Calculated properties

According to r2SCAN with spin–orbit coupling, electrons in Ba8Bi4O17 (space group P1) (remark: The undoped crystal's own electrons and holes change the coefficient by 10 μV/K or more up to 10¹⁸ per cm³ at 900 K, and the second set's often at heavier doping and lower temperature too. Those values hang on the gap, and on giving electrons and holes the same relaxation time. r2SCAN usually makes a gap too narrow. HSE06 gives these bands a gap of 1.60 eV) has a largest ratio of power factor to scattering time at 300 K of 6.6 ×10¹⁰ W/(m K² s), a largest ratio of power factor to scattering time at 600 K of 16 ×10¹⁰ W/(m K² s) and a largest ratio of power factor to scattering time at 900 K of 21 ×10¹⁰ W/(m K² s).
According to r²SCAN, a neutral O vacancy in Na2HfMoO6 (space group P21/c) has a total magnetic moment change ΔM upon vacancy formation of 0.00 μB.
At the r2SCAN+rVV10 shifted to the HSE06 gap level, K2HfCl6 (space group P21/c) shows a threshold energy for direct absorption of 1 per micrometer of 5.70 eV, a theoretical offset of the absorption onset above the band gap of 0.10 eV, a threshold energy for direct absorption of 10 per micrometer of 5.81 eV, an α_dir(589 nm) of 0.00 per μm and a photovoltaic efficiency limit of a 0.5 μm film from direct optical transitions of 0.0 %.
According to MS0, Ge (space group R-3m) (remark: doubtful) has a density of states within about 0.4 eV of the Fermi energy of 0.536 states/eV per atom.
According to r²SCAN, LaNi2Ga2 (space group P4/nmm) has a V/N of 17.3 A^3/atom.
At the r2SCAN+U level, the (101) surface of BaCo(SeO3)2 (space group Pnma) (top layer Co, then O, 2 O and Se) shows an occupied surface-state energy relative to the VBM of 0.18 eV, an unoccupied surface-state position below the conduction band edge of 0.18 eV and an isotropic surface stress f (tensile positive) of 0.4 N/m.
According to r2SCAN-L, 4Hb-TaS2 (space group P63/mmc) has a density of states within about 0.4 eV of the Fermi energy of 0.528 states/eV per atom.
At the r²SCAN level, MnCo6Al5 (space group Cmmm) shows a ΔH_f of -0.47 eV per atom.
At the vdW-DF-cx level, PS2 (space group C2) (remark: doubtful: it relaxed to a cell whose proportions differ from the given one's by over 8%) shows a theoretical band gap of 1.42 eV.
According to r²SCAN, LaHf2CuP4 (space group Cmcm) has a modulus of rigidity of 61.9 GPa, a Young modulus of 156 GPa, a Poisson ratio of 0.26, a density ρ of 7.24 g/cc, a bulk modulus of elasticity of 110 GPa and a universal anisotropic index of 0.33.
According to r²SCAN, CoIrPt14 (space group Amm2) has a g(E_F) of 1.39 per eV per atom.
According to r²SCAN, Zr5InGa2 (space group I4/mcm) has a V/N of 21.3 A^3/atom.
According to r²SCAN, Ba2Cu6As5 (space group I4/mmm) has a lightness (L*) of 61, a colour parameter a* of 13, a colour coordinate b* of 7 and a chroma (C*_ab) of 15.
According to r2SCAN with HSE06 band edges, a Eu dopant on a Li site in LiAuF4 (space group C2/c) has a trap level E_t − E_v (2+/+) of 1.67 eV and a trap depth E_c − E_t (2+/+) of 2.67 eV.
At the r²SCAN level, Ti2CN4 (space group P-3m1) shows an effective mass of electrons of 1.09 m0.
At the GGA-PBEsol level, a thin film exposing the (11-20) face of ScInAl (thickness: approx. 14 Å) shows a workfunction of 4.26 eV.
According to r²SCAN, MgZr2Ru5B2 (space group P4/mbm) has a mean ε2 over 800–2500 nm (interband only, no Drude term) of 42.
According to HSE, interstitial H next to interstitial N in wurtzite AlN (space group P63mc) has a pair binding energy for E_F at the VBM (positive means attraction) of -0.88 eV, a pair binding energy for E_F at midgap (positive means attraction) of 2.34 eV and a pair binding energy for neutral pair from neutral constituents (positive means attraction) of 3.71 eV.
According to r²SCAN, TiPd6Au5 (space group Cmmm) has a plasma energy of 4.28 eV, a root-mean-square Fermi velocity of 5.24 ×10⁵ m/s, a ρ_0 × λ of 15.5 ×10⁻¹⁶ Ω m², a minimum plasma frequency of 4.10 eV, a highest plasma frequency ω_p in any direction of 4.50 eV and an electrical resistivity times electron mean free path (ρ·λ) for transport along the best axis of 14.4 ×10⁻¹⁶ Ω m².
According to MACE-MPA-0 (machine-learned potential), FeAlF5 (space group Immm) has a lowest optical-branch frequency at the BZ center (negative for an imaginary mode) of 69.74 cm^-1.
According to r²SCAN, V2Ir3Hg (space group P4/mmm) has a density ρ of 16.23 g/cc, a mean distance to the closest neighbouring atom of 2.613 angstrom, a unit-cell edge length a of 2.835 angstrom, a cell parameter along the c axis of 11.19 angstrom and an average distance from the Hg site to its 12 nearest neighbors of 2.953 angstrom.
At the r²SCAN level, NiZn2Al6 (space group P-62m) shows a nearest-neighbour bond length d(Ni–Al) of 2.44 angstrom and a nearest-neighbour bond length d(Zn–Al) of 2.58 angstrom.
At the r2SCAN+rVV10 level, Na2TlAcBr6 (space group R3) shows a hole effective mass m_h* in the (001) plane of 3.3 m0 and a c-axis hole mass m_h,c of 14 m0.
According to r2SCAN+U, TlCu2SnF8 (space group P-1) has a DOS at E_F with SOC of 0.37 per eV per atom.